Within SevenNet-l3i5 (machine-learned potential), InGaAsSb (P3m1) is found to have a unit cell volume of 118.7 Å³ and a number of formula units Z of 1.